First-principles data

With SevenNet-0 (machine-learned potential), we obtain for tetragonal MnAu$_{4}$ [I4/m] (remark: doubtful: it relaxed to a cell whose proportions differ from the given one's by over 8%) a cell volume V (Z = 2) of 173.3 Å³ and a volume per atom of 17.33 Å³.